{"formula": "CsB3S5", "sg": "#1", "xc": "r²SCAN", "energy of formation [eV/atom]": -0.78}
{"formula": "RhIn2Cu3O6", "sg": "#12", "xc": "WC", "remark": "doubtful: it includes the strain energy of another functional's geometry", "energy of formation [eV/atom]": -1.04}
{"formula": "Ni4CoFe3", "sg": "#123", "xc": "SevenNet-l3i5 (machine-learned potential)", "energy of formation [eV/atom]": -0.06}
{"formula": "ordered K3OCl0.5Br0.5", "sg": "#65", "xc": "LAK", "remark": "doubtful: it includes the strain energy of another functional's geometry", "energy of formation [eV/atom]": -1.61}
{"formula": "YCaKF6", "sg": "#174", "xc": "HSE", "energy of formation [eV/atom]": -3.92}
{"formula": "HfPd6In", "sg": "P4/mmm", "xc": "r²SCAN", "energy of formation [eV/atom]": -0.73}
{"formula": "filled skutterudite Os4NdAs12", "xc": "r²SCAN", "energy of formation [eV/atom]": -0.41}
{"formula": "AgKRbAs", "sg": "#11", "xc": "GGA-PBEsol", "energy of formation [eV/atom]": -0.36}
{"formula": "Eu3As2S8", "sg": "#167", "xc": "r²SCAN+rVV10", "energy of formation [eV/atom]": -1.24}
{"formula": "Hf4NbWAl6", "sg": "C2/m", "xc": "MS-PBEl", "energy of formation [eV/atom]": -0.28}
{"formula": "ZnCo2Ge2", "sg": "#164", "xc": "r²SCAN", "energy of formation [eV/atom]": -0.01}
{"formula": "Ba6SnN2", "sg": "C2/c", "xc": "r²SCAN+rVV10", "energy of formation [eV/atom]": -0.63}
{"formula": "ScZr3", "sg": "Imm2", "xc": "r²SCAN", "energy of formation [eV/atom]": 0.00}
{"formula": "Pd5Na2SiI2Br2", "sg": "#139", "xc": "r²SCAN+rVV10", "energy of formation [eV/atom]": -0.76}
{"formula": "MoMg2O5", "sg": "#5", "xc": "HSE", "energy of formation [eV/atom]": -2.37}
{"formula": "Au5Pt3La4", "sg": "#6", "xc": "r²SCAN", "energy of formation [eV/atom]": -1.00}
{"formula": "VSnO2", "sg": "#63", "xc": "r²SCAN+U+rVV10", "energy of formation [eV/atom]": -1.81}
{"formula": "AlLaF6", "sg": "#166", "xc": "r²SCAN0", "energy of formation [eV/atom]": -4.29}
{"formula": "Sb2Te3", "sg": "Pnma", "xc": "HSE06+D3", "energy of formation [eV/atom]": -0.09, "measured": "Sb2Te3 (rhombohedral, R-3m): formation enthalpy -56.5 kJ/mol (298 K)"}
{"formula": "SnGa6Zn", "sg": "#2", "xc": "r²SCAN", "energy of formation [eV/atom]": 0.12}
{"formula": "OsMnTl2O6", "sg": "#225", "xc": "r²SCAN+U", "energy of formation [eV/atom]": -1.25}
{"formula": "ZnRh5W4", "sg": "#123", "xc": "HSE", "remark": "doubtful: it includes the strain energy of another functional's geometry", "energy of formation [eV/atom]": -0.29}
{"formula": "Y7S", "sg": "Cmcm", "xc": "r²SCAN", "energy of formation [eV/atom]": -0.47}
{"formula": "C4H10F4SiS2", "sg": "#14", "xc": "r²SCAN+D3(BJ)", "energy of formation [eV/atom]": -0.95}